Calculated properties

| compound | space group | method | result |
|---|---|---|---|
| F6 La1 Y1 | P4_2/m | DFT-r2SCAN | electron density of states mass 28 m_e; effective density of conduction states at 300 K 3.7e+21 per cm³; distance to the next conduction band 0.00 eV; hole mass 5.0 m_e; hole density of states mass 5.6 m_e; effective density of valence states at 300 K 3.3e+20 per cm³ |
| Co1 Mg2 Np1 O6 | R3 | r2SCAN+U | electron density of states mass 2.4 m_e; effective density of conduction states at 300 K 9.1e+19 per cm³; distance to the next conduction band of its spin 0.14 eV; distance to the conduction bottom of the other spin 0.27 eV; hole mass 32 m_e; hole density of states mass 21 m_e |